Simulation summary

## o-lithium manganese dioxide
r²SCAN+U results
convex hull distance ΔE_hull: 10 meV/atom
theoretical density: 4.23 g/cm^3
experiment: density = 4.2 g/cm³ (orthorhombic)

## K3Tl2AgI6 (space group C2/m)
r²SCAN+rVV10 results
convex hull distance ΔE_hull: 51 meV/atom
cohesive energy: 2.70 eV per atom
theoretical density: 4.84 g/cm^3
formation energy with SOC: -1.053 eV per atom

## RbAsBr4 (space group Cmcm)
r²SCAN+rVV10 results
convex hull distance ΔE_hull: 54 meV/atom
cohesive energy: 2.61 eV per atom
theoretical density: 3.94 g/cm^3

## Cs2TlNpBr6 (space group Pmmn)
r²SCAN+U results
convex hull distance ΔE_hull: 33 meV/atom
theoretical density: 4.35 g/cm^3

## K2FeNpO6 (space group Fm-3m)
r²SCAN+U results
convex hull distance ΔE_hull: 70 meV/atom
theoretical density: 5.83 g/cm^3

## Tl3PaPu3Se8 (space group R-3m)
r²SCAN+rVV10 results
convex hull distance ΔE_hull: 20 meV/atom
cohesive energy: 4.54 eV per atom
theoretical density: 7.72 g/cm^3
formation energy with SOC: -1.384 eV per atom

## Cs3K2AgSb2 (space group R-3m)
r²SCAN+rVV10 results
convex hull distance ΔE_hull: 0.0 meV/atom
cohesive energy: 2.18 eV per atom
theoretical density: 4.25 g/cm^3
formation energy with SOC: -0.564 eV per atom

## BaCaBiH (space group P4/nmm)
r²SCAN+rVV10 results
convex hull distance ΔE_hull: 77 meV/atom
cohesive energy: 3.26 eV per atom
theoretical density: 5.37 g/cm^3
formation energy with SOC: -0.918 eV per atom